Computed values

| crystal | space group | functional | remark | wavenumber of the highest-lying longitudinal polar phonon [cm^-1] |
|---|---|---|---|---|
| ordered Mg0.9375Zn0.0625O | P4/mmm | r2SCAN meta-GGA | - | 711 |
| NiAg2BaF6 | P2_1/c | r2SCAN+U and HSE06 | - | 461 |
| WO2F2 | Pmc2_1 | r2SCAN and r2SCAN+rVV10 | has imaginary modes | 1044 |
| MnCoO4 | Pmc2_1 | r2SCAN+U+rVV10 and HSE06 | - | 724 |
| double perovskite DyBa2SbO6 | - | r2SCAN meta-GGA | - | 713 |
| HoHO | F-43m | r2SCAN meta-GGA | - | 1231 |
| tetragonal AgCsCl2 | - | r2SCAN and r2SCAN+rVV10 | - | 242 |
| In3AgP2Se2 | P-4m2 | r2SCAN and r2SCAN+rVV10 | - | 335 |
| Bi2YO4Br | P4/mmm | r2SCAN meta-GGA | - | 542 |
| GaPO3Se | P1 | r2SCAN meta-GGA | - | 1140 |
| CaBa2SeO6 | Fm-3m | r2SCAN meta-GGA | - | 680 |
| LiNbO3-type ULiO3 | - | r2SCAN+U and HSE06 | - | 742 |